First-principles data

[r2SCAN] CaAg2TeS4 (space group Imma, orthorhombic): mean Bader charge (Ag) = 0.50 e, mean Bader charge (Ca) = 1.50 e, mean Bader charge (Te) = 1.16 e, mean Bader charge (S) = -0.92 e
[r2SCAN] ScPt2Ga7 (space group I4/mmm, tetragonal): bulk modulus = 109 GPa
[r2SCAN] BaCu2O3 (space group Cmmm, orthorhombic): gap slope with pressure = 3.5 meV/GPa, calculated gap slope with log volume = -0.30 eV, calculated least direct gap slope with log volume = -0.41 eV, log moment slope with log volume = 0.07, hydrostatic bulk modulus = 85.2 GPa
[r2SCAN] Si16BC14N (space group Pmm2, orthorhombic): shear modulus = 196 GPa, Young's modulus = 454 GPa
[r²SCAN+rVV10 with HSE06 band edges] fcc Au (111)/columbite CaNb2O6 (100) interface (remark: this method failed a lab check: a barrier's change between two metals on one substrate): electron barrier = 4.44 eV, hole barrier = 0.847 eV
[r²SCAN+rVV10] Cs2CaYbBi2 (space group P-4m2, tetragonal): quadrupole coupling size (Ca) = 1.58 MHz, highest NQR line (Ca) = 0.339 MHz, field gradient Vzz (Bi) = 9.21 ×10²¹ V/m², field gradient's asymmetry (Bi) = 0.02, quadrupole coupling size (Bi) = 94.0 MHz, highest NQR line (Bi) = 15.7 MHz
[r²SCAN+U] K2AgCoF6 (space group P-1): field gradient Vzz (Co) = 20.8 ×10²¹ V/m², field gradient's asymmetry (Co) = 0.13, quadrupole coupling size (Co) = 211 MHz, highest NQR line (Co) = 45.2 MHz
[r2SCAN] RhIrPt (space group P4/nmm, tetragonal): states at the Fermi level = 1.22 per eV per atom
[r2SCAN] LuYO3 (space group C2, monoclinic): static permittivity = 13
[r2SCAN] NdTcAsO (space group P4/nmm): density = 7.75 g/cm³, energy above competing phases = -15 meV/atom, states at Fermi level = 0.30 per eV per atom
[r²SCAN+rVV10] Cd3PCl3 (space group P-3m1, trigonal), at 300 K: lattice thermal conductivity within one 100 nm grain (a) = 0.79 W/(m K), lattice thermal conductivity within one 100 nm grain (b) = 0.79 W/(m K), lattice thermal conductivity within one 100 nm grain (c) = 0.52 W/(m K)
[r²SCAN+rVV10] RaBiO2Br (space group Cmcm), (130) surface: surface energy = 0.5 J/m²
[r²SCAN+rVV10] LiGeSbTe3 (space group P3m1, trigonal): volume = 28 Å³ per atom
[r²SCAN+rVV10] MoTe2 (molybdenum(IV) telluride) (space group P-6m2, hexagonal), nanosheet, 3 layers: cleavage energy = 0.4 J/m²
[r²SCAN+D3(BJ)-ATM] SrTiSi2O7 (space group Cmcm, orthorhombic), +1.5% uniaxial strain along [001]: volume = 12 Å³ per atom
[LDA] LiNb2O4 (space group Pnnm, orthorhombic), V(Nb)^{0}, 28-atom cell: density of states within about 0.4 eV of the Fermi level = 0.340 states/eV per atom
[r2SCAN] LiGaAs2O7 (space group C2): gap slope with pressure = 65.1 meV/GPa, calculated gap slope with log volume = -7.60 eV, calculated least direct gap slope with log volume = -7.00 eV, hydrostatic bulk modulus = 117 GPa
[r2SCAN] a-Sn-Zn-O (cation ratio Sn:Zn = 72:28) (remark: a learned potential made the glass): static dielectric constant = 15.4
[r²SCAN+rVV10] PtVTe4 (space group C2/m, monoclinic): layer net moment = 1.65 μB per formula unit, layer thickness between outermost nuclei = 3.25 Å, layer spacing in the crystal = 6.31 Å, shortest contact between layers = 3.88 Å
[r2SCAN] ScZrZn17 (space group R3m): shear modulus = 65.8 GPa, Young's modulus = 163 GPa, Poisson ratio = 0.24, density = 7.38 g/cm³, hydrostatic bulk modulus = 105 GPa, universal anisotropy index = 0.02
[evGW@r²SCAN] hexagonal digallium trisulfide, +2% biaxial strain in the (0001) plane: calculated smallest direct gap = 3.774 eV [experiment: unstrained Ga2S3 (Cc): band gap 3.2 eV]
[r²SCAN+rVV10 with HSE06 band edges] pyrochlore Gd2Sn2O7 (110)/perovskite GdGaO3 (100) heterojunction (remark: 4f levels left out): valence offset (film less substrate) = 0.140 eV, conduction offset (film less substrate) = -1.13 eV
[r2SCAN] Rh5IrIn6 (space group P2/m, monoclinic): electrons per atom (filled shells, Rh 4d) = 8.5, band centre from the Fermi level (filled shells, Rh 4d) = -2.46 eV, electrons per atom (filled shells, Ir 5d) = 8.2, band centre from the Fermi level (filled shells, Ir 5d) = -2.71 eV, electrons per atom (filled shells, In 5s) = 0.9, band centre from the Fermi level (filled shells, In 5s) = -7.03 eV
[r2SCAN] Y3RuIn5 (space group P-62m, hexagonal): interband ε2 (0.5 eV) = 48, interband ε2 (0.75 eV) = 31, interband ε2 (1 eV) = 30, interband ε2 (1.25 eV) = 17, interband ε2 (1.5 eV) = 14, interband ε2 (2 eV) = 19